{"compound": "Co", "space_group": "R-3m, No. 166", "method": "MS0", "conventional cell volume (hexagonal axes, 9 atoms) [Å³]": 98.77}
{"compound": "COS", "space_group": "R3m, No. 160", "method": "HSE06+D3", "conventional cell volume (hexagonal axes) [Å³]": 206.0, "number of atoms in the cell": 9}